First-principles data

[r2SCAN meta-GGA] MnFeAl4 (P4/mmm): volume = 13 Å³ per atom
[HSE06 hybrid DFT] LiAg2Si (Fm-3m): volume = 15 Å³ per atom